{"formula": "PdPtTe3", "sg": "R-3m", "xc": "r2SCAN+rVV10", "plasma frequency [eV]": 3.93, "rms Fermi velocity ⟨v_F²⟩^(1/2) [×10⁵ m/s]": 6.70, "product of resistivity and mean free path [×10⁻¹⁶ Ω m²]": 22.6, "ωp,min [eV]": 2.66, "maximum plasma frequency [eV]": 4.43, "best-axis ρλ [×10⁻¹⁶ Ω m²]": 18.0}
{"formula": "LaAu2Ga2", "sg": "P4/nmm", "xc": "r²SCAN", "plasma frequency [eV]": 4.90, "rms Fermi velocity ⟨v_F²⟩^(1/2) [×10⁵ m/s]": 6.00, "product of resistivity and mean free path [×10⁻¹⁶ Ω m²]": 13.2, "ωp,min [eV]": 3.79, "maximum plasma frequency [eV]": 5.38, "best-axis ρλ [×10⁻¹⁶ Ω m²]": 11.1}
{"formula": "YbPtO3 (ytterbium platinum oxide)", "sg": "Cmcm, No. 63", "xc": "r²SCAN", "plasma frequency [eV]": 0.81, "rms Fermi velocity ⟨v_F²⟩^(1/2) [×10⁵ m/s]": 0.42, "product of resistivity and mean free path [×10⁻¹⁶ Ω m²]": 52.5, "ωp,min [eV]": 0.20, "maximum plasma frequency [eV]": 1.31, "best-axis ρλ [×10⁻¹⁶ Ω m²]": 26.5}
{"formula": "PtBe intermetallic", "sg": "Pm-3m, No. 221", "xc": "r²SCAN", "plasma frequency [eV]": 6.89, "rms Fermi velocity ⟨v_F²⟩^(1/2) [×10⁵ m/s]": 6.77, "product of resistivity and mean free path [×10⁻¹⁶ Ω m²]": 10.2}
{"formula": "HfVInC", "sg": "P63mc", "xc": "r²SCAN", "plasma frequency [eV]": 2.66, "rms Fermi velocity ⟨v_F²⟩^(1/2) [×10⁵ m/s]": 3.10, "product of resistivity and mean free path [×10⁻¹⁶ Ω m²]": 24.6, "ωp,min [eV]": 1.24, "maximum plasma frequency [eV]": 3.14, "best-axis ρλ [×10⁻¹⁶ Ω m²]": 17.9}
{"formula": "La2MnPd3Sb4 (lanthanum manganese palladium antimonide)", "sg": "P-4m2, No. 115", "xc": "r²SCAN", "plasma frequency [eV]": 2.91, "rms Fermi velocity ⟨v_F²⟩^(1/2) [×10⁵ m/s]": 5.03, "product of resistivity and mean free path [×10⁻¹⁶ Ω m²]": 34.5, "ωp,min [eV]": 0.82, "maximum plasma frequency [eV]": 3.52, "best-axis ρλ [×10⁻¹⁶ Ω m²]": 23.9}
{"formula": "InTi4Se8 (indium titanium selenide)", "sg": "R-3m, No. 166", "xc": "r2SCAN+rVV10", "plasma frequency [eV]": 1.91, "rms Fermi velocity ⟨v_F²⟩^(1/2) [×10⁵ m/s]": 2.98, "product of resistivity and mean free path [×10⁻¹⁶ Ω m²]": 42.1, "ωp,min [eV]": 0.96, "maximum plasma frequency [eV]": 2.24, "best-axis ρλ [×10⁻¹⁶ Ω m²]": 31.2}
{"formula": "SrAu4Ga4 intermetallic", "sg": "P4_2/nmc, No. 137", "xc": "r²SCAN", "plasma frequency [eV]": 4.93, "rms Fermi velocity ⟨v_F²⟩^(1/2) [×10⁵ m/s]": 7.28, "product of resistivity and mean free path [×10⁻¹⁶ Ω m²]": 15.6, "ωp,min [eV]": 4.08, "maximum plasma frequency [eV]": 5.30, "best-axis ρλ [×10⁻¹⁶ Ω m²]": 13.5}
{"formula": "La6C2NS3", "sg": "C2/m", "xc": "r²SCAN", "plasma frequency [eV]": 2.84, "rms Fermi velocity ⟨v_F²⟩^(1/2) [×10⁵ m/s]": 5.96, "product of resistivity and mean free path [×10⁻¹⁶ Ω m²]": 36.8, "ωp,min [eV]": 2.68, "maximum plasma frequency [eV]": 3.04, "best-axis ρλ [×10⁻¹⁶ Ω m²]": 32.2}
{"formula": "Mn4AuGaC2 (manganese gold gallium carbide)", "sg": "P-6m2, No. 187", "xc": "r²SCAN", "plasma frequency [eV]": 1.60, "rms Fermi velocity ⟨v_F²⟩^(1/2) [×10⁵ m/s]": 2.98, "product of resistivity and mean free path [×10⁻¹⁶ Ω m²]": 62.1, "ωp,min [eV]": 1.50, "maximum plasma frequency [eV]": 1.78, "best-axis ρλ [×10⁻¹⁶ Ω m²]": 62.0}
{"formula": "Y6Ag2Ge (yttrium silver germanide)", "sg": "P-62m, No. 189", "xc": "r²SCAN", "plasma frequency [eV]": 2.12, "rms Fermi velocity ⟨v_F²⟩^(1/2) [×10⁵ m/s]": 2.73, "product of resistivity and mean free path [×10⁻¹⁶ Ω m²]": 32.4, "ωp,min [eV]": 1.47, "maximum plasma frequency [eV]": 3.04, "best-axis ρλ [×10⁻¹⁶ Ω m²]": 17.4}
{"formula": "Lu5In3 intermetallic", "sg": "P6_3/mcm, No. 193", "xc": "r²SCAN", "plasma frequency [eV]": 2.04, "rms Fermi velocity ⟨v_F²⟩^(1/2) [×10⁵ m/s]": 1.99, "product of resistivity and mean free path [×10⁻¹⁶ Ω m²]": 26.3, "ωp,min [eV]": 2.02, "maximum plasma frequency [eV]": 2.09, "best-axis ρλ [×10⁻¹⁶ Ω m²]": 23.9}